β-Sr2SiO4 (P21/c), N on O's site, site 4e at 0.29 0.0 0.57 | hybrid DFT (HSE06) | transition level above valence band (+3/+2): 0.47 eV | transition level below conduction band (+3/+2): 5.87 eV | transition level above valence band (+2/+1): 1.10 eV | transition level below conduction band (+2/+1): 5.24 eV | transition level above valence band (+1/0): 2.17 eV | transition level below conduction band (+1/0): 4.17 eV
SrSnO$_3$ (Cmcm, #63), Nd on the Sr site | r2SCAN with HSE06 band edges (remark: 4f levels left out) | transition level above valence band (+1/0): 4.09 eV | transition level below conduction band (+1/0): 0.03 eV
ordered Hf$_{0.5}$Zr$_{0.5}$O$_2$ (Pc, #7), La on the Hf site complexed with Ta on the Hf site, chemically ordered alloy | DFT (r2SCAN) | transition level above valence band (+1/0): 0.01 eV | transition level above valence band (0/-1): 4.10 eV | transition level above valence band (-1/-2): 4.27 eV
Ge(SeO$_3$)$_2$ (P2$_1$/c, #14), F on the O site, 4e (0.29, 0.71, 0.59) | DD-RSH-CAM | transition level above valence band (+1/0): 3.69 eV | transition level below conduction band (+1/0): 4.11 eV | transition level above valence band (0/-1): 5.46 eV | transition level below conduction band (0/-1): 2.34 eV
Sc$_2$TeO$_6$ (P4$_2$/mnm, #136), Te-on-Sc antisite defect | hybrid DFT (HSE06) | transition level above valence band (+3/+1): 1.68 eV | transition level below conduction band (+3/+1): 2.66 eV
monoclinic HfO2 (P21/c), Ti on Hf's site | DFT (r2SCAN) | transition level above valence band (0/-1): 3.33 eV | transition level above valence band (-1/-2): 4.45 eV
ordered Mg$_{0.25}$Zn$_{0.75}$O (Cm, #8), Al on the Mg site | hybrid DFT (HSE06) | transition level above valence band (+1/0): 3.02 eV | transition level below conduction band (+1/0): 0.05 eV
ZnP$_4$ (P4$_1$2$_1$2, #92), Se on the P site, 8b site (0.01, 0.9, 0.13) | hybrid DFT (HSE06) | transition level above valence band (+1/-1): 1.17 eV | transition level below conduction band (+1/-1): 0.39 eV
In3GaO6 (R-3), Cl on O's site, site 18f at 0.02 0.2 0.4 | r2SCAN with HSE06 band edges (remark: further charges may be stable) | transition level above valence band (+1/0): 2.97 eV | transition level below conduction band (+1/0): 0.02 eV
Ba$_3$HfF$_{10}$ (Cmcm, #63), S on the F site, 8g site at (0.16, 0.6, 0.25) | r2SCAN with HSE06 band edges (remark: further charges may be stable) | transition level above valence band (+3/+2): 2.55 eV | transition level below conduction band (+3/+2): 6.41 eV | transition level above valence band (+2/+1): 2.77 eV | transition level below conduction band (+2/+1): 6.18 eV | transition level above valence band (+1/0): 3.56 eV | transition level below conduction band (+1/0): 5.39 eV
CuZn$_2$AlTe$_4$ (I$\bar{4}$2m, #121), In on the Zn site | hybrid DFT (HSE06) | transition level above valence band (+1/-1): 1.70 eV | transition level below conduction band (+1/-1): 0.56 eV
ZnGa$_4$As$_4$S (R3m, #160), missing As atom, 3a (0, 0, 0.95) | DD-RSH-CAM (remark: further charges may be stable) | transition level above valence band (+3/+1): 0.25 eV | transition level below conduction band (+3/+1): 1.37 eV | transition level above valence band (+1/-1): 0.95 eV | transition level below conduction band (+1/-1): 0.66 eV
ordered CdTe$_{0.25}$Se$_{0.75}$ (R3m, #160), H in an interstitial position | DD-RSH-CAM | transition level above valence band (+1/0): 1.30 eV | transition level below conduction band (+1/0): 0.01 eV
BaAgScTe2Se (Cmcm), Se vacancy | hybrid DFT (HSE06) (remark: further charges may be stable; By its imaginary polar vibration the perfect crystal would distort at 0 K, and these numbers are for the undistorted form) | transition level above valence band (+2/0): 0.42 eV | transition level below conduction band (+2/0): 0.82 eV
Cu$_2$CdSnSe$_3$S (Cm, #8), Sb on the Sn site | r2SCAN with HSE06 band edges | transition level above valence band (+1/0): 0.62 eV | transition level below conduction band (+1/0): 0.12 eV
orthorhombic MgSiN2 (Pna21), interstitial N | r2SCAN with HSE06 band edges (remark: further charges may be stable) | transition level above valence band (-1/-3): 5.14 eV | transition level below conduction band (-1/-3): 0.39 eV